Calculated properties

K2AlTlI6 (R3) by DFT-r2SCAN -> volume of the conventional unit cell (hexagonal axes, 30 atoms) 1294 Å³
K3Na2Cl5 (Immm) by PET-OMat-S+D3(BJ) (machine-learned potential) -> volume of the unit cell 542.8 Å³, number of formula units Z 2
cobalt orthosilicate (Co2SiO4) (Fd-3m) by DFT-PBEsol -> cell volume 527.8 Å³, number of formula units Z 8, volume per atom 9.426 Å³
Cs2HgZnF6 (Fm-3m) by HSEsol -> unit cell volume 656.4 Å³, number of formula units Z 4
Ca2AlSbO6 (P2_1/c) by DFT-r2SCAN -> conventional cell volume (Z = 2) 220.4 Å³
GaPt3Ag12 (Im-3m) by DFT-r2SCAN -> volume of the unit cell (32 atoms) 534.5 Å³, volume per atom 16.70 Å³
Cs6K2Zr4Ti12O35Te (P1) by DFT-r2SCAN -> unit cell volume 1085 Å³, number of atoms in the cell 60
NiIr2Pt (P4mm) by DFT-r2SCAN -> unit-cell volume 54.48 Å³, number of formula units Z 1
Sr7Au3 (P63mc) by DFT-PBE -> unit-cell volume (20 atoms) 777.0 Å³, volume per atom 38.85 Å³
Y2Cd3Si2 (C2/m) by DFT-r2SCAN -> unit cell volume (14 atoms) 300.4 Å³
K2GeP2 (Ibam) by r²SCAN+rVV10 -> unit-cell volume 557.0 Å³, number of formula units Z 4
Rh4Ga3Si (R3) by DFT-r2SCAN -> volume of the unit cell (hexagonal axes) 330.5 Å³, number of formula units Z 3
PtAl2V2Te7 (P-3m1) by r²SCAN+rVV10 -> unit cell volume (12 atoms) 335.3 Å³, volume per atom 27.94 Å³
Mg5InGa2 (Imm2) by DFT-r2SCAN -> unit-cell volume (Z = 2) 328.3 Å³
SrCaNi2H6 (Fm-3m) by DFT-r2SCAN -> unit-cell volume 367.2 Å³, number of formula units Z 4
Ti3NbPd2 (P4/mmm) by GAM -> unit cell volume (6 atoms) 99.92 Å³, volume per atom 16.65 Å³
cubic titanium disulfide by MACE-MPA-0 (machine-learned potential) -> cell volume V (Z = 16) 963.3 Å³
fcc niobium by GFN1-xTB (tight binding) -> unit cell volume 76.95 Å³, number of atoms in the cell 4
CaCu3Fe2Sb2O12 (Pn-3) by r²SCAN+U+rVV10 -> unit cell volume (Z = 2) 419.6 Å³
monoclinic Nb6C5 (C2/m) by SevenNet-0 (machine-learned potential) -> cell volume V 272.7 Å³, number of formula units Z 2
Si2CGe (R3m) by DFT-PBE -> unit-cell volume (hexagonal axes) 184.3 Å³, number of formula units Z 3
IrAg7 (Fm-3m) by DFT (LDA) -> conventional cell volume 506.0 Å³, number of formula units Z 4
Pd2SeO (Fmmm) by MACE-MPA-0 (machine-learned potential) -> volume of the unit cell 538.4 Å³, number of atoms in the cell 32
Sc4Mg3Co (P4/mmm) by DFT-r2SCAN -> cell volume (8 atoms) 172.2 Å³, volume per atom 21.52 Å³
V2Mn2FeAl (Cmcm) by DFT-PBEsol -> unit cell volume 288.2 Å³, number of atoms in the cell 24
Sr2ZrPbO6 (Amm2) by DFT-PBE -> unit cell volume 309.9 Å³, number of atoms in the cell 20
TlS (R-3m) by r²SCAN+rVV10 -> unit cell volume (hexagonal axes) 296.5 Å³, number of formula units Z 6
Hg2Cd4S3Se3 (P3m1) by DFT-r2SCAN -> unit cell volume (Z = 1) 327.6 Å³, volume per atom 27.30 Å³
TaRh (P4/nmm) by vdW-DF3-opt1 -> cell volume V 63.50 Å³, number of atoms in the cell 4, volume per atom 15.88 Å³
B20 RhSn by DFT-PBEsol (remark: doubtful: the pseudopotential, basis or grid may have caused an error) -> unit cell volume 142.5 Å³, number of formula units Z 4
Sc2Al2GaN5 (R-3m) by DFT-HSE06 -> volume of the unit cell (hexagonal axes, 30 atoms) 290.1 Å³
Zr3TiCo4Ge4 (Cm) by PET-OMat-S (machine-learned potential) -> unit cell volume 372.9 Å³, number of formula units Z 2, volume per atom 15.54 Å³